| crystal | symmetry | system | functional | remark | result | measured |
|---|---|---|---|---|---|---|
| NiPdO2 | I4122 | - | r2SCAN | - | coefficient of linear expansion at 300 K averaged over the three principal axes 5.140 ppm/K; heat-capacity-weighted average of the mode Grüneisen parameters at 300 K 1.029; isobaric heat capacity at 300 K 75.72 J/(mol K); S_298.15 73.12 J/(mol K) | - |
| NbRhAs | Pnma | - | r2SCAN | - | E above hull 19 meV/atom; cohesive energy (E_coh) 5.58 eV/atom; total density of states (TDOS) at E_F 0.60 per eV per atom; Sommerfeld parameter γ from the bare DOS at E_F 4.29 mJ/(mol K²); ρ 9.73 g/cc | - |
| NiRh3Si8 | Pm-3m | - | r2SCAN | - | coefficient of linear expansion at 300 K averaged over the three principal axes 7.991 ppm/K; heat-capacity-weighted average of the mode Grüneisen parameters at 300 K 1.630; isobaric heat capacity at 300 K 265.3 J/(mol K); S_298.15 285.1 J/(mol K) | - |
| SrYNiO4 | I4mm | - | r2SCAN+U | - | E above hull 51 meV/atom; total density of states (TDOS) at E_F 0.12 per eV per atom; Sommerfeld parameter γ from the bare DOS at E_F 2.03 mJ/(mol K²); ρ 5.85 g/cc | - |
| Co7Pd | P-6m2 | - | PBEsol+DMFT | - | electronic specific heat coefficient 151.04 mJ/(mol K²) | - |
| Ba2HfTe2S2 | I4/mmm | - | r2SCAN+rVV10 | - | heat capacity C_v at 50 K 84.0 J/(mol K); heat capacity C_v at 100 K 132.3 J/(mol K); heat capacity C_v at 200 K 159.6 J/(mol K); heat capacity C_v at 298 K 167.3 J/(mol K); heat capacity C_v at 600 K 172.9 J/(mol K); heat capacity C_v at 1000 K 173.6 J/(mol K) | - |
| CdAlPSe | R3m | - | PBEsol | - | softest optical mode frequency at q = 0 (negative if unstable) 59.96 cm-1; direction-averaged optical dielectric constant 8.027; coefficient of linear expansion at 300 K averaged over the three principal axes 3.996 ppm/K; heat-capacity-weighted average of the mode Grüneisen parameters at 300 K 0.512; isobaric heat capacity at 300 K 90.28 J/(mol K); S_298.15 126.64 J/(mol K) | - |
| RbPtWO6 | Imma | - | r2SCAN | - | E above hull 82 meV/atom; cohesive energy (E_coh) 5.08 eV/atom; total density of states (TDOS) at E_F 0.29 per eV per atom; Sommerfeld parameter γ from the bare DOS at E_F 6.21 mJ/(mol K²); ρ 7.04 g/cc; formation energy E_f calculated with spin–orbit coupling (SOC) -1.603 eV/atom | - |
| Cr3Ni | Cmmm | - | r2SCAN | - | E above hull 68 meV/atom; cohesive energy (E_coh) 3.71 eV/atom; total density of states (TDOS) at E_F 0.68 per eV per atom; Sommerfeld parameter γ from the bare DOS at E_F 6.44 mJ/(mol K²); ρ 7.24 g/cc | - |
| VW2C2N | Amm2 | on the lattice of NbW2C2N | PBEsol+DMFT | - | electronic specific heat coefficient 1.896 mJ/(mol K²) | - |
| Nb2Ge | P4/nmm | - | PBEsol+DMFT | - | electronic specific heat coefficient 4.458 mJ/(mol K²) | - |
| Nb2Co7 | C2/m | under biaxial strain of -0.8% in the (100) plane | PBEsol+DMFT | - | electronic specific heat coefficient 58.185 mJ/(mol K²) | - |
| TiCuSb | I4/mmm | (001) surface plane, thickness t = 20.1 Å | PBEsol+DMFT | - | electronic specific heat coefficient 6.612 mJ/(mol K²) | - |
| LuRuGe | Pnma | - | r2SCAN | - | E above hull 33 meV/atom; cohesive energy (E_coh) 5.59 eV/atom; total density of states (TDOS) at E_F 0.77 per eV per atom; Sommerfeld parameter γ from the bare DOS at E_F 5.46 mJ/(mol K²); ρ 10.84 g/cc | - |
| CaNiIn | Pnma | - | r2SCAN | - | E above hull 58 meV/atom; cohesive energy (E_coh) 3.38 eV/atom; total density of states (TDOS) at E_F 0.54 per eV per atom; Sommerfeld parameter γ from the bare DOS at E_F 3.81 mJ/(mol K²); ρ 5.58 g/cc | - |
| B2 RhHf | - | - | PBEsol+DMFT | - | electronic specific heat coefficient 4.350 mJ/(mol K²) | RhHf (phase not stated): Sommerfeld coefficient = 2.5 mJ/(mol K²) (annealed 2 h at 1300 C, low-temperature specific heat) |
| PtCu2Au | Cmmm | - | r2SCAN | - | E above hull 0.0 meV/atom; cohesive energy (E_coh) 4.36 eV/atom; total density of states (TDOS) at E_F 0.29 per eV per atom; Sommerfeld parameter γ from the bare DOS at E_F 2.68 mJ/(mol K²); ρ 15.47 g/cc; formation energy E_f calculated with spin–orbit coupling (SOC) -0.133 eV/atom | - |
| PdCuAsO | P4/nmm | - | r2SCAN | - | S_vib at 50 K 15.6 J/(mol K); S_vib at 100 K 43.2 J/(mol K); S_vib at 200 K 91.2 J/(mol K); S_vib at 298 K 125.6 J/(mol K); S_vib at 600 K 191.6 J/(mol K); S_vib at 1000 K 241.6 J/(mol K) | - |
| InGaAlN3 | Cm | - | r2SCAN | - | softest optical mode frequency at q = 0 (negative if unstable) 139.6 cm-1; coefficient of linear expansion at 300 K averaged over the three principal axes 3.399 ppm/K; heat-capacity-weighted average of the mode Grüneisen parameters at 300 K 0.781; isobaric heat capacity at 300 K 104.52 J/(mol K); S_298.15 97.38 J/(mol K) | - |
| ScRuSbO6 | P42nm | - | r2SCAN | - | heat capacity C_v at 50 K 14.4 J/(mol K); heat capacity C_v at 100 K 54.9 J/(mol K); heat capacity C_v at 200 K 125.1 J/(mol K); heat capacity C_v at 298 K 164.7 J/(mol K); heat capacity C_v at 600 K 206.1 J/(mol K); heat capacity C_v at 1000 K 216.9 J/(mol K) | - |
| LaSnOTe2 | P4/nmm | - | r2SCAN+rVV10 | - | E above hull 41 meV/atom; cohesive energy (E_coh) 4.86 eV/atom; total density of states (TDOS) at E_F 0.19 per eV per atom; Sommerfeld parameter γ from the bare DOS at E_F 2.20 mJ/(mol K²); ρ 6.26 g/cc; formation energy E_f calculated with spin–orbit coupling (SOC) -1.746 eV/atom | - |
| ordered MoTe1.5Se0.5 | Pm | - | r2SCAN+rVV10 | - | E above hull 28 meV/atom; cohesive energy (E_coh) 4.09 eV/atom; total density of states (TDOS) at E_F 0.21 per eV per atom; Sommerfeld parameter γ from the bare DOS at E_F 1.47 mJ/(mol K²); ρ 7.18 g/cc; formation energy E_f calculated with spin–orbit coupling (SOC) -0.387 eV/atom | - |
| Ag4AsTe4I | I-4 | temperature: 600 | PET-MAD, anharmonic (SCPH), on a structure that the potential relaxed and DFT didn't | - | vibrational free energy at 600 K from SCPH with a machine-learned potential -262.9 meV/atom; lattice vibrational entropy at T = 600 K (SCPH, ML force field) 671 J/(mol K); dynamical stabilization temperature (SCPH, machine-learned potential) 0.0 K; anharmonicity measure σ^A at 600 K without zero-point motion (SCPH, machine-learned potential) 0.51 | - |
| amorphous Si0.65Al0.35O1.282N0.362 | - | - | r2SCAN+rVV10 | a learned potential made the glass | phonon entropy S_ph (T = 300 K) 1.54 k_B per atom; energy of zero-point motion 102 meV/atom | - |
| VMoNiIr | Pmmm | - | r2SCAN | - | E above hull 40 meV/atom; cohesive energy (E_coh) 5.81 eV/atom; total density of states (TDOS) at E_F 0.59 per eV per atom; Sommerfeld parameter γ from the bare DOS at E_F 5.52 mJ/(mol K²); ρ 12.49 g/cc; formation energy E_f calculated with spin–orbit coupling (SOC) -0.297 eV/atom | - |
| titanium pyroarsenate (TiAs2O7) | C2/c | - | r2SCAN | - | heat capacity C_v at 50 K 25 J/(mol K); heat capacity C_v at 100 K 71 J/(mol K); heat capacity C_v at 200 K 138 J/(mol K); heat capacity C_v at 298 K 176 J/(mol K); heat capacity C_v at 600 K 223 J/(mol K); heat capacity C_v at 1000 K 239 J/(mol K) | - |
| NiCuTe | P4/nmm | (001) surface plane, thickness t = 17.3 Å | PBEsol+DMFT | - | electronic specific heat coefficient 4.941 mJ/(mol K²) | - |
| Cu10Sn3 with 8 of 20 Cu atoms replaced by Zn and 1 of 6 Sn atoms by Ga | - | - | r2SCAN | it fails the test of stability | relative formation volume ΔV_f/V_elements -1.67 %; formation enthalpy ΔH_f 0.0095 eV/atom; E_hull (compound itself excluded from the hull) 0.1054 eV/atom | - |
| HfTi2N4 | C2/m | - | PET-MAD, harmonic, on a structure that the potential relaxed and DFT didn't | - | upper-to-lower edge frequency ratio of the lowest phonon band gap (machine-learning potential, 1 if no gap) 1; E_ZP (ML potential) 78.3 meV/atom; vibrational entropy at 298 K from a machine-learning potential 109.9 J/(mol K) | - |
| AgIn2 | Fm-3m | - | r2SCAN | - | coefficient of linear expansion at 300 K averaged over the three principal axes 22.92 ppm/K; heat-capacity-weighted average of the mode Grüneisen parameters at 300 K 2.165; isobaric heat capacity at 300 K 77.49 J/(mol K); S_298.15 143.04 J/(mol K) | - |
| Hf9Ta2NbO3 | P-3m1 | ε = -2.25% along [0001], all other strain components zero | PBEsol+DMFT | - | electronic specific heat coefficient 20.76 mJ/(mol K²) | - |
| CaNi2O4 | Pnma | - | PBEsol, harmonic | - | ω_upper/ω_lower for the first phonon band gap (PBEsol, 1 if none) 1; harmonic ZPVE at the GGA-PBEsol level 63.2 meV/atom; phonon entropy at 298 K calculated with the PBEsol functional 123.2 J/(mol K); volumetric heat capacity at 298 K (PBEsol, harmonic approximation) 3.43 MJ/(m³·K) | - |